Calculations on Rb5SbO4Br2 in Amm2 with r2SCAN+rVV10 yield a volume of the unit cell of 641.5 Å³ and a number of formula units Z of 2. With EAM (force field), we obtain for intermetallic MoAu5 in Cmmm (remark: not the ground state) a volume of the unit cell of 205.6 Å³ and a number of formula units Z of 2. Calculations on SrSi2 in P6/mmm with r2SCAN yield a volume of the unit cell (3 atoms) of 68.12 Å³ and a volume per atom of 22.71 Å³. Calculations on potassium plutonium tin selenide (K3Pu3SnSe8) in R-3m with r2SCAN+rVV10 yield a volume of the unit cell (hexagonal axes) of 1401 Å³ and a number of atoms in the cell of 45. Calculations on iridium platinum nickel silicide (IrPtNiSi3) in Pmm2 with PBEsol yield a volume of the unit cell of 83.92 Å³ and a number of formula units Z of 1. Calculations on germanium diiodide (GeI2) in P63mc with rev-vdW-DF2 yield a volume of the unit cell of 223.8 Å³, a number of formula units Z of 2 and a volume per atom of 37.30 Å³. With r2SCAN+rVV10, we obtain for lead tungsten oxide (Pb3WO6) in Cm a volume of the unit cell (Z = 2) of 329.6 Å³. With HSE06+D3, we obtain for Pb4SnTeS4 in R3m a volume of the unit cell (hexagonal axes) of 786.0 Å³ and a number of atoms in the cell of 30. Calculations on zirconium sulfide (Zr2S) in P63/mmc with HSEsol yield a volume of the unit cell of 118.2 Å³, a number of atoms in the cell of 6 and a volume per atom of 19.70 Å³. Calculations on Cr in Im-3m with HSE06 yield a volume of the unit cell (2 atoms) of 28.62 Å³ and a volume per atom of 14.31 Å³. Calculations on TaSi3C4 in P3m1 with PBEsol yield a volume of the unit cell of 90.30 Å³ and a number of formula units Z of 1. Calculations on SbGaNP in Pm with MACE-MPA-0 (machine-learned potential) yield a volume of the unit cell (8 atoms) of 151.2 Å³. Calculations on intermetallic TaAlW5Mo in R3m with r2SCAN yield a volume of the unit cell (hexagonal axes) of 384.1 Å³ and a number of formula units Z of 3. Calculations on lead cadmium selenide (Pb3CdSe4) in C2/m with PBEsol yield a volume of the unit cell of 428.9 Å³ and a number of formula units Z of 2. With PET-OMat-S (machine-learned potential), we obtain for GaAlNP in R3m a volume of the unit cell (hexagonal axes, Z = 3) of 191.2 Å³. With r2SCAN+rVV10, we obtain for Sr5Nb2O10 in P21 a volume of the unit cell of 517.1 Å³ and a number of atoms in the cell of 34. With LDA, we obtain for strontium calcium telluride (SrCaTe4) in P4/nbm a volume of the unit cell of 368.1 Å³ and a number of formula units Z of 2. Calculations on intermetallic HfAu2 in I4/mmm with PBEsol yield a volume of the unit cell of 107.1 Å³ and a number of atoms in the cell of 6. Calculations on Bi2I3Cl3 in F222 with r2SCAN+rVV10 yield a volume of the unit cell of 2424 Å³ and a number of formula units Z of 8. Calculations on double perovskite strontium copper tellurate with MACE-MPA-0 (machine-learned potential) yield a volume of the unit cell of 262.5 Å³ and a number of atoms in the cell of 20. Calculations on Cu2Mn3TiS8 in R-3m with r2SCAN yield a volume of the unit cell (hexagonal axes, Z = 3) of 736.7 Å³. Calculations on chromium iridium selenide (Cr2IrSe5) in Pm with r2SCAN+rVV10 yield a volume of the unit cell (16 atoms) of 319.4 Å³. Calculations on Cd4SSeTe2 in Pmm2 with PBEsol yield a volume of the unit cell of 241.4 Å³ and a number of formula units Z of 1. With r2SCAN+rVV10, we obtain for AgAlGeTe4 in I-4 a volume of the unit cell of 432.9 Å³ and a number of formula units Z of 2.